First-principles data

DFT (PBE) run on hexagonal Hf2Al3C3N (P6_3/mmc) finished: total magnetic moment = 0.00 μB/formula unit
r2SCAN meta-GGA run on orthorhombic Tl2CdF4 (Pbam) finished: total magnetic moment = 0.00 μB/formula unit
r2SCAN+rVV10 run on monoclinic Cs3Sc2NpSe6 (C2/m) finished: total magnetic moment = 0.00 μB/formula unit
r2SCAN meta-GGA run on rhombohedral V4Ru5Zn (R-3m) (remark: the magnetic order is undecided) finished: total magnetic moment = 1.13 μB/formula unit
HSE06 hybrid DFT run on Sn3Te4 (R-3m) finished: total magnetic moment = 0.00 μB/formula unit
r2SCAN meta-GGA run on KAsO2 (Pbcm) finished: total magnetic moment = 0.00 μB/formula unit
r2SCAN+rVV10 run on TlBiTeSe (R-3m) finished: total magnetic moment = 0.00 μB/formula unit
AM05 run on tetragonal Fe2CoNi (P4/mmm) finished: total magnetic moment = 8.00 μB/formula unit
r2SCAN+rVV10 run on hexagonal Y2O2S (P-3m1) finished: total magnetic moment = 0.00 μB/formula unit
r2SCAN meta-GGA run on hexagonal NaYRh6B4 (P6/mmm) finished: total magnetic moment = 0.00 μB/formula unit
r2SCAN+rVV10 run on monoclinic La4GeBr5 (C2/m) finished: total magnetic moment = 0.00 μB/formula unit
r2SCAN+rVV10 run on Mn5Fe2S8 (C2) finished: total magnetic moment = 5.00 μB/formula unit
r2SCAN meta-GGA run on hexagonal Sc3B5Sb (P-6m2) finished: total magnetic moment = 0.00 μB/formula unit
r2SCAN+U run on orthorhombic MgZnMoO4 (Imma) finished: total magnetic moment = 0.00 μB/formula unit
r2SCAN+rVV10 run on SrZnPF (P4/nmm) finished: total magnetic moment = 0.00 μB/formula unit
TM run on TiFe2Al (Fm-3m) finished: total magnetic moment = 0.93 μB/formula unit
r2SCAN meta-GGA run on monoclinic Co2Zr2TaN5 (Pc) finished: total magnetic moment = 0.00 μB/formula unit
r2SCAN+rVV10 run on rhombohedral Sc7PI12 (R-3) finished: total magnetic moment = 0.00 μB/formula unit
r2SCAN+U+rVV10 run on rhombohedral Na3Cu(NO3)4 (R-3) finished: total magnetic moment = 0.00 μB/formula unit
r2SCAN+D4 run on rhombohedral PO2 (R3) finished: total magnetic moment = 0.00 μB/formula unit
r2SCAN+rVV10 run on orthorhombic (NH4)2S4 (P2_12_12) finished: total magnetic moment = 0.00 μB/formula unit
HSEsol run on monoclinic Lu2O2IBr (P2_1/m) finished: total magnetic moment = 0.00 μB/formula unit
r2SCAN meta-GGA run on cubic NaSn3 (Pm-3m) finished: total magnetic moment = 0.00 μB/formula unit
r2SCAN meta-GGA run on orthorhombic aluminum oxide hydroxide (AlO(OH)) (Pca2_1) finished: total magnetic moment = 0.00 μB/formula unit